First-principles data

Cd14SnSe16 in Cm by r2SCAN+rVV10 → unit cell volume 1763 Å³, number of atoms in the cell 62
Rb2CaZnF6 in P4/mmm by PBE → unit cell volume (Z = 1) 165.9 Å³
Ba2RhCu in P6_3/mmc by r2SCAN+rVV10 → unit cell volume 275.8 Å³, number of atoms in the cell 8, volume per atom 34.47 Å³
TlICl5 in C2/c by r2SCAN+rVV10 → unit cell volume (28 atoms) 844.8 Å³
GaAl3O6 in R3 by SevenNet-l3i5 (machine-learned potential) → unit cell volume (hexagonal axes) 271.9 Å³, number of formula units Z 3, volume per atom 9.064 Å³
KScBr4 in Cmmm by PBE → unit cell volume 442.4 Å³, number of atoms in the cell 12
Cs2LiIrC6N6 in Fm-3m by MACE-MPA-0 (machine-learned potential) → unit cell volume (Z = 4) 1267 Å³
Sn2Si2CGe3 in Pmm2 by MACE-MPA-0 (machine-learned potential) → unit cell volume 172.7 Å³, number of atoms in the cell 8
Mg13Mn in C2/m by PET-OMat-S (machine-learned potential) (remark: not the ground state) → unit cell volume (Z = 2) 620.6 Å³
Ca4Ni11FeO16 in P1 by r2SCAN+U → unit cell volume (32 atoms) 326.1 Å³, volume per atom 10.19 Å³
Co3Si2 in R-3m by HSE06 (remark: doubtful) → unit cell volume (hexagonal axes) 377.8 Å³, number of formula units Z 6, volume per atom 12.59 Å³
Au2SiS3 in Cmc2_1 by r2SCAN → unit cell volume (24 atoms) 573.5 Å³
LaGe in Cmcm by r2SCAN → unit cell volume (8 atoms) 216.2 Å³, volume per atom 27.03 Å³
ordered W0.25Mo0.75 in Fm-3m by EAM (force field) → unit cell volume (16 atoms) 252.1 Å³
Ba2PbTeO6 in R-3 by r2SCAN → unit cell volume (hexagonal axes) 487.2 Å³, number of atoms in the cell 30
Fe3CoAl4 in P4/mmm by PBEsol → unit cell volume 91.55 Å³, number of formula units Z 1, volume per atom 11.44 Å³
SbAl3As4 in P-43m by PET-MAD-S 1.6 (machine-learned potential) → unit cell volume (Z = 1) 202.3 Å³, volume per atom 25.28 Å³
PbNiSn in I41/acd by PBE → unit cell volume (48 atoms) 1041 Å³
Pd7Sn in Fm-3m by GFN1-xTB (tight binding) → unit cell volume 489.7 Å³, number of atoms in the cell 32
Zr4Ru5Rh2As6 in I-4m2 by PBE → unit cell volume (Z = 2) 550.5 Å³, volume per atom 16.19 Å³
BaLaFe4O7 in I-4 by PBEsol → unit cell volume 366.2 Å³, number of atoms in the cell 26, volume per atom 14.08 Å³
gamma-Ge3N4 in Fd-3m by PET-MAD-S 1.6 (machine-learned potential) → unit cell volume 552.7 Å³, number of atoms in the cell 56
MgHg3S4 in R3m by MS0 → unit cell volume (hexagonal axes) 603.1 Å³, number of formula units Z 3
HfSiC2 in Pmc2_1 by HSE06 → unit cell volume 100.6 Å³, number of atoms in the cell 8